Calculated properties

(100)-oriented double perovskite NaBa2ReO6 surface, outermost layer a half layer of Ba, subsurface O, from the bulk band edges by hybrid DFT (HSE06) → surface ionization energy 4.90 eV
(100)-oriented Sr9Cu2Zn4O14 surface in C2/m, outermost layer O, subsurface SrO2, from the bulk band edges by DFT (r2SCAN) → surface ionization energy 3.55 eV
beta-lithium hexafluorotitanate(III), (110) facet, outermost layer F (out of 4 F), subsurface Li, from the bulk band edges by r²SCAN+U → surface ionization energy 4.87 eV
CsMoO3F in P-421m, (201) surface by DFT-PBEsol → surface ionization energy 6.94 eV
C12H12F4O8Zn in P-1, (01-1) surface, ending in half a plane of H over H, from the bulk band edges by r²SCAN+rVV10 → surface ionization energy 6.03 eV
(110)-oriented C2H5CdN3O5S surface in P-1, outermost layer H, subsurface H, H, H, O, O, CN and H, from the bulk band edges by hybrid DFT (HSE06) → surface ionization energy 7.66 eV
Tl2Ag2TeS in P21/m, (100) surface by DFT (r2SCAN) → surface ionization energy 4.28 eV
(110)-oriented Cu2ZnSiSe3S surface in Cm, outermost layer a half layer of Se, subsurface Zn, from the bulk band edges by hybrid DFT (HSE06) → surface ionization energy 5.67 eV
(001)-oriented Pb2TiO(SeO3)2ClF surface in P21 by r²SCAN+rVV10 → surface ionization energy 5.85 eV
(110)-oriented CaSb2F8 surface in C2/m, outermost layer F, subsurface F and Sb, from the bulk band edges by r²SCAN+rVV10 → surface ionization energy 6.49 eV
(100)-oriented inverse spinel magnesium gallate surface in P4122, outermost layer a half layer of Ga2O4, subsurface MgGa3O4, from the bulk band edges by hybrid DFT (HSE06) → surface ionization energy 8.70 eV
GaS2 in P-1, ultrathin sheet, layer number N = 1 by vdW-DF-cx → surface ionization energy 4.81 eV
(010)-oriented Ag2ZnSiO4 surface in Pc, outermost layer O, subsurface AgZnO, from the bulk band edges by DFT (r2SCAN) → surface ionization energy 6.09 eV
cesium tetraiodomercurate(II) (Cs2HgI4) in P21/m, (10-1) facet, outermost layer Cs, subsurface I, from the bulk band edges by r²SCAN+rVV10 → surface ionization energy 5.34 eV
(11-1)-oriented FeSbO2F2 surface in C2/c, outermost layer F, subsurface Sb, from the bulk band edges by r²SCAN+U → surface ionization energy 6.30 eV
CdSiSb2 in I-42d, (110) surface by r²SCAN+rVV10 → surface ionization energy 4.93 eV